Simulation summary

## TmNi₄P₂ [P4₂/mnm]
r2SCAN results
unscreened plasma energy ħω_pl: 2.7 eV
vF,rms: 0.23 ×10⁶ m/s
N_↑(EF) + N_↓(EF): 0.66 per eV per atom
electron-phonon interaction constant λel-ph: 0.31
electron–phonon transport coupling constant λtr: 0.33
λtr-weighted median phonon energy: 21 meV

## Ti4P3 [I-43d]
r2SCAN results
unscreened plasma energy ħω_pl: 3.1 eV
vF,rms: 0.30 ×10⁶ m/s
ω_log: 24 meV
coupling-weighted RMS phonon energy: 27 meV
electron-phonon coupling constant λ times mean square phonon energy: 450 meV²
phonon energy at which the cumulative electron-phonon coupling λ(ω) reaches half its total: 25 meV

## ScAu4 [I4/m]
r2SCAN results
ħω_p,a: 4.8 eV
c-axis plasma frequency: 4.6 eV

## ordered TiGa₀.₇₅Al₀.₂₅ [Pmmm]
r2SCAN results
ħω_p,a: 5.2 eV
plasma energy ħω_p in the b direction: 4.3 eV
c-axis plasma frequency: 5.0 eV

## AlB2-type BaGa2 [P6/mmm]
r2SCAN results
unscreened plasma energy ħω_pl: 2.9 eV
vF,rms: 0.39 ×10⁶ m/s
N_↑(EF) + N_↓(EF): 0.62 per eV per atom
electron-phonon interaction constant λel-ph: 0.50
electron–phonon transport coupling constant λtr: 0.63
λtr-weighted median phonon energy: 11 meV

## TaFeP [Pnma]
r2SCAN results
ħω_p,a: 1.6 eV
plasma energy ħω_p in the b direction: 2.1 eV
c-axis plasma frequency: 1.9 eV

## SrPd₂Ga₅ [Immm]
r2SCAN results
unscreened plasma energy ħω_pl: 5.2 eV
vF,rms: 0.87 ×10⁶ m/s
N_↑(EF) + N_↓(EF): 0.26 per eV per atom
electron-phonon interaction constant λel-ph: 0.53
electron–phonon transport coupling constant λtr: 0.54
λtr-weighted median phonon energy: 8.5 meV

## Ba₂Mg₁₇ [R-3m]
r2SCAN results
unscreened plasma energy ħω_pl: 3.3 eV
vF,rms: 0.44 ×10⁶ m/s
N_↑(EF) + N_↓(EF): 0.59 per eV per atom
electron-phonon interaction constant λel-ph: 0.36
electron–phonon transport coupling constant λtr: 0.35
λtr-weighted median phonon energy: 19 meV

## D023 MnPd₃
PBEsol results
plasma frequency per spin channel: 2.6 eV
Fermi-level DOS for each spin direction: 0.43 per eV per atom
electron–phonon coupling constant λ for each spin channel: 0.21
transport e-ph coupling strength for each spin direction: 0.21

## Sc3IrZn3Ge2 [P-62m]
r2SCAN results
unscreened plasma energy ħω_pl: 3.2 eV
vF,rms: 0.36 ×10⁶ m/s
N_↑(EF) + N_↓(EF): 0.49 per eV per atom
electron-phonon interaction constant λel-ph: 0.46
electron–phonon transport coupling constant λtr: 0.48
λtr-weighted median phonon energy: 15 meV

## TiTaB2 [Amm2]
PBEsol with spin–orbit coupling results
unscreened plasma energy ħω_pl: 4.8 eV
vF,rms: 0.49 ×10⁶ m/s
ω_log: 37 meV
coupling-weighted RMS phonon energy: 49 meV
electron-phonon coupling constant λ times mean square phonon energy: 680 meV²
phonon energy at which the cumulative electron-phonon coupling λ(ω) reaches half its total: 36 meV

## Sr2AgAl3 [Cm]
r2SCAN results
unscreened plasma energy ħω_pl: 3.5 eV
vF,rms: 0.42 ×10⁶ m/s
ω_log: 14 meV
coupling-weighted RMS phonon energy: 18 meV
electron-phonon coupling constant λ times mean square phonon energy: 180 meV²
phonon energy at which the cumulative electron-phonon coupling λ(ω) reaches half its total: 14 meV

## BaSrPd₂In₄ [Amm2]
r2SCAN results
unscreened plasma energy ħω_pl: 3.9 eV
vF,rms: 0.63 ×10⁶ m/s
ω_log: 8.7 meV
coupling-weighted RMS phonon energy: 10 meV
electron-phonon coupling constant λ times mean square phonon energy: 38 meV²
phonon energy at which the cumulative electron-phonon coupling λ(ω) reaches half its total: 9.2 meV

## Ta4CoP [P4/mcc]
PBEsol with spin–orbit coupling results
unscreened plasma energy ħω_pl: 1.5 eV
vF,rms: 0.19 ×10⁶ m/s
ω_log: 17 meV
coupling-weighted RMS phonon energy: 20 meV
electron-phonon coupling constant λ times mean square phonon energy: 120 meV²
phonon energy at which the cumulative electron-phonon coupling λ(ω) reaches half its total: 15 meV

## LaB6 [Pm-3m]
r2SCAN results
unscreened plasma energy ħω_pl: 5.5 eV
vF,rms: 1.02 ×10⁶ m/s
ω_log: 30 meV
coupling-weighted RMS phonon energy: 60 meV
electron-phonon coupling constant λ times mean square phonon energy: 820 meV²
phonon energy at which the cumulative electron-phonon coupling λ(ω) reaches half its total: 14 meV
measured: plasma energy 4.2 eV (single crystal, conduction electrons, free-electron part of permittivity zero, Kramers-Kronig of reflectivity)

## Y₃Pd₅ [Cmcm]
r2SCAN results
unscreened plasma energy ħω_pl: 3.4 eV
vF,rms: 0.52 ×10⁶ m/s
N_↑(EF) + N_↓(EF): 0.33 per eV per atom
electron-phonon interaction constant λel-ph: 0.21
electron–phonon transport coupling constant λtr: 0.21
λtr-weighted median phonon energy: 9.7 meV